First-principles data

Na2CdUCl8 in P2/m by r2SCAN+U → calculated band gap 1.9 eV
film of BaZnO2(01-12) (P3_121) on CdSe(100) (F-43m) by r2SCAN+rVV10 → work of separation 0.99 J/m², shortest distance across 2.15 Å, interface dipole -0.66 eV
LiBaMoN3 in Cmcm by DFT-r2SCAN → volume 14 Å³ per atom
WMoSe4 in Cmm2, holes by r2SCAN+SOC (remark: The undoped crystal's own electrons and holes change the coefficient by 10 μV/K or more up to 10¹⁸ per cm³ at 900 K, and the second set's often at heavier doping and lower temperature too. Those values hang on the gap, and on giving electrons and holes the same relaxation time. r2SCAN usually makes a gap too narrow. HSE06 gives these bands a gap of 1.43 eV) → highest power factor over relaxation time (with a coefficient of at least 100 microvolt per K, 300 K) 5.0 ×10¹⁰ W/(m K² s)
BaMn3O6 in C2/m by DFT-r2SCAN → volume 13 Å³ per atom
Fe2NiSn in P4/mmm by LDA+SOC → calculated band gap 0.0 eV
Zr6CuZn5 in Immm by DFT-r2SCAN → plasma frequency 2.85 eV, rms Fermi velocity 3.14 ×10⁵ m/s, resistivity times mean free path 19.9 ×10⁻¹⁶ Ω m², lowest plasma frequency 2.60 eV, highest plasma frequency 3.00 eV, resistivity times mean free path along best axis 18.2 ×10⁻¹⁶ Ω m²
Na5InCl6 in C2/m by r2SCAN+rVV10 → electrons per atom (filled shells, In 5s) 1.9, band centre from the valence band top (filled shells, In 5s) -2.06 eV, electrons per atom (filled shells, In 5p) 0.9, electrons per atom (filled shells, Cl 3p) 5.7, band centre from the valence band top (filled shells, Cl 3p) -2.94 eV
ZnVO3 in C2/c by r2SCAN+U → field gradient Vzz (Zn) -3.24 ×10²¹ V/m², field gradient's asymmetry (Zn) 0.19, quadrupole coupling size (Zn) 9.56 MHz, highest NQR line (Zn) 2.85 MHz
Li3MnV(PO4)2F2 in P-1 by r2SCAN+U → electron effective mass 5.20 electron masses
LiNpBr6 in R-3 by r2SCAN+U → magnetic moment 0.0 μB per atom
C2H9NO6P2 in P-1 by r2SCAN+rVV10 → energy above hull 76 meV/atom, cohesive energy 4.34 eV/atom, density 1.96 g/cm³
lanthanum beryllate in C2/c by r2SCAN+U, at the ground state's structure → estimated depth of Ce³⁺'s 5d level below the conduction band 0.34 eV
KTlCoCl4 in P21/m by r2SCAN+U+rVV10 → sizes of spin moments (with spin-orbit coupling, Co) 2.56 μB
Mg2Au6Sn in C2/m by DFT-r2SCAN → unscreened plasma energy of free electrons 6.35 eV, least unscreened plasma energy over polarisations 5.81 eV, plasmonic quality −ε1/ε2 at 633 nm 1.2, sunlight absorbed by an opaque piece 23 %, daylight through a 10 nm film 25 %, width of hyperbolic range 0.00 eV
lithium metaborate in I-42d, temperature: 300, grain: 20, mass of: Li, mass: 1.0 by Boltzmann equation in the hybrid HSE06, with Li's mass set to 1 → share of the lattice thermal conductivity that is tunnelling between modes at 300 K by the Boltzmann equation in HSE06, with one element's mass changed 0.52 %, share of the heat-carrying phonons' scattering that is by four-phonon collisions at 300 K by the Boltzmann equation in HSE06, with one element's mass changed 1.5 %, free path beyond which half of the heat is carried at 300 K by the Boltzmann equation in HSE06, with one element's mass changed 116.4 nm, lattice thermal conductivity along a at 300 K by the Boltzmann equation in HSE06, with one element's mass changed 79.81 W/(m K), lattice thermal conductivity along b at 300 K by the Boltzmann equation in HSE06, with one element's mass changed 79.81 W/(m K), lattice thermal conductivity along c at 300 K by the Boltzmann equation in HSE06, with one element's mass changed 83.93 W/(m K)